## CaI$_4$Sr [Cmmm]
r2SCAN results
mean high-frequency relative permittivity: 3.305
directionally averaged long-wavelength refractive index: 1.818

## BeCdZn3Se5 [Imm2]
PBEsol results
remark: doubtful
mean high-frequency relative permittivity: 7.268
directionally averaged long-wavelength refractive index: 2.696

## BaO$_8$SrY$_4$ [F$\bar{4}$3m]
PBEsol results
mean high-frequency relative permittivity: 3.894
directionally averaged long-wavelength refractive index: 1.973
Δn (n$_e$ − n$_o$): 0.000

## Cs$_2$GeHgSe$_4$ [I$\bar{4}$2m]
r2SCAN results
mean high-frequency relative permittivity: 5.076
directionally averaged long-wavelength refractive index: 2.253

## AlAsHNa [P6$_3$mc], P = 9 GPa
HLE16 results
mean high-frequency relative permittivity: 5.546
directionally averaged long-wavelength refractive index: 2.355
Δn (n$_e$ − n$_o$): -0.452

## MgCd2Te3 [Cmc21]
PBEsol results
remark: doubtful
mean high-frequency relative permittivity: 7.308
directionally averaged long-wavelength refractive index: 2.703

## ZnInGaTe4 [I-4]
PBEsol results
remark: doubtful
mean high-frequency relative permittivity: 11.17
directionally averaged long-wavelength refractive index: 3.343

## SSeTlY [P$\bar{6}$m2], uniaxial strain ∥ [0001]: -2.4%
N12 results
mean high-frequency relative permittivity: 7.470
directionally averaged long-wavelength refractive index: 2.733
Δn (n$_e$ − n$_o$): 0.086

## calcium metavanadate [C2/m], -4.5% (001) biaxial strain, out-of-plane dimension fixed
r2SCAN+D3(BJ)-ATM results
mean high-frequency relative permittivity: 3.991
directionally averaged long-wavelength refractive index: 1.998

## Ag3TeF [R3]
PBEsol results
remark: doubtful: two programs disagree under PBEsol
mean high-frequency relative permittivity: 10.59
directionally averaged long-wavelength refractive index: 3.254

## Ra3Sr2CaSe3Te3 [Cm]
PBEsol results
mean high-frequency relative permittivity: 5.987
directionally averaged long-wavelength refractive index: 2.447

## La$_4$Po$_2$SSe$_3$ [Cm]
r2SCAN results
mean high-frequency relative permittivity: 7.505
directionally averaged long-wavelength refractive index: 2.740

## AgAlCd$_2$S$_4$ [I$\bar{4}$2m]
PBEsol results
remark: doubtful
mean high-frequency relative permittivity: 6.223
directionally averaged long-wavelength refractive index: 2.494

## AsBa$_2$LuO$_6$ [Fm$\bar{3}$m]
PBEsol results
mean high-frequency relative permittivity: 4.612
directionally averaged long-wavelength refractive index: 2.147
Δn (n$_e$ − n$_o$): 0.000

## AsCa$_2$Na$_2$P [P$\bar{4}$m2]
r2SCAN+D3(BJ) results
mean high-frequency relative permittivity: 5.524
directionally averaged long-wavelength refractive index: 2.350
Δn (n$_e$ − n$_o$): 0.002

## BiCa$_4$ISe$_2$ [I4/mmm]
HLE16 results
mean high-frequency relative permittivity: 5.981
directionally averaged long-wavelength refractive index: 2.446

## FK$_3$Te [Pm$\bar{3}$m]
r2SCAN results
mean high-frequency relative permittivity: 3.352
directionally averaged long-wavelength refractive index: 1.831
Δn (n$_e$ − n$_o$): 0.000

## YLuO4 [C2/m]
PBEsol results
mean high-frequency relative permittivity: 4.285
directionally averaged long-wavelength refractive index: 2.070

## As$_4$Cd$_2$GeSi [I$\bar{4}$]
r2SCAN results
remark: doubtful
mean high-frequency relative permittivity: 12.85
directionally averaged long-wavelength refractive index: 3.585

## Cl$_5$Cs$_2$Ga [I4mm]
r2SCAN+D3(BJ)-ATM results
mean high-frequency relative permittivity: 2.533
directionally averaged long-wavelength refractive index: 1.592
Δn (n$_e$ − n$_o$): -0.035

## AgInMg$_2$Se$_4$ [I$\bar{4}$2m]
PBEsol results
remark: doubtful
mean high-frequency relative permittivity: 6.709
directionally averaged long-wavelength refractive index: 2.590

## ZrMo2O8 [Pmn21], +1.6% biaxial strain in the (001) plane, other dimensions held
r2SCAN+D3(BJ)-ATM results
mean high-frequency relative permittivity: 3.381
directionally averaged long-wavelength refractive index: 1.839

## Cs<sub>4</sub>Sr<sub>4</sub>P<sub>2</sub>BiAs [I4mm]
r2SCAN+D3(BJ) results
mean high-frequency relative permittivity: 5.547
directionally averaged long-wavelength refractive index: 2.355

## GaO$_3$Y [Pcca]
r2SCAN results
mean high-frequency relative permittivity: 3.846
directionally averaged long-wavelength refractive index: 1.961

## Ge$_3$N$_8$SnZn$_4$ [P1]
PBEsol results
remark: doubtful
mean high-frequency relative permittivity: 6.520
directionally averaged long-wavelength refractive index: 2.553

## Ga$_3$N$_6$Sc$_2$Y [P$\bar{3}$m1]
PBEsol results
remark: doubtful
mean high-frequency relative permittivity: 10.96
directionally averaged long-wavelength refractive index: 3.311

## AgBHg$_2$S$_4$ [Pmn2$_1$]
PBEsol results
remark: doubtful
mean high-frequency relative permittivity: 9.523
directionally averaged long-wavelength refractive index: 3.086

## BrCs$_2$F$_4$OTa [I4mm]
PBEsol results
mean high-frequency relative permittivity: 2.367
directionally averaged long-wavelength refractive index: 1.538
Δn (n$_e$ − n$_o$): 0.019

## Br$_4$LiNaRb$_2$ [P4mm]
PBEsol results
mean high-frequency relative permittivity: 2.721
directionally averaged long-wavelength refractive index: 1.649
Δn (n$_e$ − n$_o$): -0.022

## RbLiZnS2 [C2/c]
r2SCAN+D4 results
mean high-frequency relative permittivity: 4.011
directionally averaged long-wavelength refractive index: 2.003

## MgPb2SSe2 [Cmc21]
PBEsol results
remark: doubtful
mean high-frequency relative permittivity: 13.77
directionally averaged long-wavelength refractive index: 3.710

## Sc2AlN3 [P21/m]
AK13 results
remark: doubtful
mean high-frequency relative permittivity: 7.904
directionally averaged long-wavelength refractive index: 2.811